Q: What does r²SCAN give for LaZrTe₃ in C2/m?
A: The lattice constant a is 15.80 Å, the lattice constant b is 4.191 Å and the lattice parameter c is 11.69 Å.

Task: estimate the r²SCAN result for CsAgSiAs₂ in C2/m.
Answer: lattice constant a 6.192 Å, lattice constant b 13.92 Å and lattice parameter c 6.886 Å

Q: What does r²SCAN give for the In_Sb defect in permingeatite (Cu₃SbSe₄) (sublattice concentration 1/4)?
A: The lattice constant a is 5.647 Å, the lattice parameter c is 11.29 Å, the ⟨d_NN⟩ (dopant site, 4-fold coordination) is 2.594 Å and the change in average atomic volume is -0.598 %.

Q: What does r²SCAN give for the Bi_Sn defect (site 4 of 5) in Sn₇Ge₂Si₇ in P2 (sublattice concentration 1/14)?
A: The lattice constant a is 5.981 Å, the lattice constant b is 6.017 Å, the lattice parameter c is 11.92 Å, the ⟨d_NN⟩ (dopant site, 4-fold coordination) is 2.710 Å and the change in average atomic volume is 1.203 %.

Q: What does r²SCAN give for Nb₅Ir₄Pd in P4/mmm (+2% [001] uniaxial strain)?
A: The lattice constant a is 2.835 Å, the lattice parameter c is 19.97 Å, the density is 13.86 g/cm^3, the mean distance to the closest neighbouring atom is 2.803 Å, the distance from iridium to the closest atom in its first coordination shell is 2.781 Å and the longest Ir bond length in the first coordination shell is 2.835 Å.

Q: What does r²SCAN give for the Sb_Bi defect in BaCuBiTe₃ in P1̄ (sublattice concentration 1/6)?
A: The lattice constant a is 4.454 Å, the lattice constant b is 9.620 Å, the lattice parameter c is 9.774 Å, the ⟨d_NN⟩ (dopant site, 6-fold coordination) is 3.077 Å and the change in average atomic volume is -0.497 %.

Task: estimate the r²SCAN result for Rb₂KPdCl₅F in Cm.
Answer: lattice constant a 9.435 Å, lattice constant b 11.10 Å, lattice parameter c 6.756 Å, density 3.113 g/cm^3, mean distance to the closest neighbouring atom 2.477 Å and β (conventional cell) 129.4 degrees

Task: estimate the r²SCAN result for Cd2SSe in I41/amd (at 2 GPa).
Answer: lattice constant a 5.529 Å, lattice parameter c 11.04 Å, density 6.609 g/cm^3 and mean distance to the closest neighbouring atom 2.703 Å